Computed values

Compound & Space group & Functional & Energy spacing of the two uppermost valence bands [eV] \\
\hline
Ba2AlSbO6 & Fm-3m, #225 & DFT-r2SCAN & 0.00 \\
Na2LaAtO6 & R-3, #148 & DFT-r2SCAN & 0.01 \\